Calculated properties

DFT-r2SCAN gives La₆FeSn₂ intermetallic (space group Fm3̄m, No. 225) a percentage of the positive CTE contribution offset by negative-Grüneisen modes at room temperature (r2SCAN) of 1 %, a fully quasi-harmonic mean linear thermal expansivity at room temperature computed with r2SCAN of 15.7 ppm/K and a high-temperature α_V·B_T (r2SCAN estimate) of 1.73 MPa/K.